Computed values

Q: What does r2SCAN meta-GGA give for O6PtTi2 in P4_2/mnm, tetragonal?
A: The magnetic moment is 0.00 μB/formula unit.

Q: What does HSE06 hybrid DFT give for BaCuF6Ni in C2, monoclinic (remark: another spin order may be lower)?
A: The magnetic moment is 3.00 μB/formula unit.

Q: What does HSE06 hybrid DFT give for Ge5P6 in P2_1/m, monoclinic?
A: The magnetic moment is 0.00 μB/formula unit.

Q: What does r2SCAN meta-GGA give for K2N2O5 in P1, triclinic?
A: The magnetic moment is 0.00 μB/formula unit.

Task: estimate the r2SCAN+rVV10 result for Mg3S4Zn in P-43m, cubic.
Answer: magnetic moment 0.00 μB/formula unit

Q: What does r2SCAN+rVV10 give for As2MgO6 in P-31m, trigonal?
A: The magnetic moment is 0.00 μB/formula unit.

Q: What does r2SCAN+rVV10 give for O4SiSn2 in C2, monoclinic?
A: The magnetic moment is 0.00 μB/formula unit.

Task: estimate the r2SCAN+rVV10 result for quaternary Heusler AlCoFeTi.
Answer: magnetic moment 0.00 μB/formula unit

Task: estimate the r2SCAN meta-GGA result for YbGa2Al2 in I4/mmm.
Answer: magnetic moment 0.00 μB/formula unit

Q: What does r2SCAN+rVV10 give for AgAsMn3Te2 in Imm2, orthorhombic (remark: the magnetic order is undecided)?
A: The magnetic moment is 0.00 μB/formula unit.

Q: What does r2SCAN+rVV10 give for CdCu2Se3SnTe in Cm, monoclinic?
A: The magnetic moment is 0.00 μB/formula unit.

Task: estimate the r2SCAN meta-GGA result for Al8Fe4Ti in I4/mmm, tetragonal.
Answer: magnetic moment 5.89 μB/formula unit

Q: What does r2SCAN meta-GGA give for Ir5Si3 in P4/nmm, tetragonal?
A: The magnetic moment is 0.00 μB/formula unit.

Q: What does r2SCAN meta-GGA give for CrO4Ti2 in Fd-3m, cubic?
A: The magnetic moment is 5.86 μB/formula unit.

Task: estimate the r2SCAN meta-GGA result for Cu3O6W in P1, triclinic.
Answer: magnetic moment 0.00 μB/formula unit

Task: estimate the LDA+SOC result for Co6MoNb in P4/mmm, tetragonal (remark: another spin order may be lower).
Answer: magnetic moment 3.02 μB/formula unit